Simulation summary

DFT-r2SCAN gives Sr2FeCrAsO3 [P4/nmm] a zz component of the As electric-field-gradient tensor in its principal axis system of -0.66 ×10²¹ V/m², an EFG asymmetry (As) of 0.30, an As quadrupolar coupling magnitude of 4.98 MHz and a highest pure quadrupole resonance frequency of arsenic of 2.53 MHz.